* body-centered cubic Li(100)/tetragonal Mo<sub>2</sub>B(001) junction: r²SCAN+rVV10 work of separation (WoS) 2.25 J/m^2, shortest distance across the interface 2.34 Å, contact potential difference (CPD) -2.11 eV
* Ca1 N1 Pt1 (#131): r2SCAN meta-GGA nearest-neighbour bond length d(Pt–N) 1.89 Å, nearest-neighbour bond length d(Ca–N) 2.58 Å
* lead metatantalate (PbTa<sub>2</sub>O<sub>6</sub>) (#123): WC calculated E<sub>g</sub>^dir 2.650 eV
* La6 Mn1 Te2 (#189): r²SCAN+rVV10 manganese site moment 3.98 Bohr magnetons